We ran DFT-r2SCAN on Zr2CdIn (P4/mmm, no. 123) and found that its cell volume is 86.64 Å³ and its number of formula units Z is 1.
When Pd6PtSn12 (R-3, no. 148) is calculated with DFT-r2SCAN, the cell volume (hexagonal axes) is 1348 Å³ and the number of atoms in the cell is 57.
When Sr4Sb2O (I4mm) is calculated with SevenNet-0 (machine-learned potential) (remark: doubtful), the cell volume (Z = 2) is 432.1 Å³.
We ran PET-OMat-S (machine-learned potential) on ZnCd4S2Se3 (Imm2) and found that its cell volume is 540.6 Å³, its number of formula units Z is 2 and its volume per atom is 27.03 Å³.